triclinic FeNi3Al2Si2 (space group P1); r²SCAN; volume of the unit cell (8 atoms) 91.20 Å³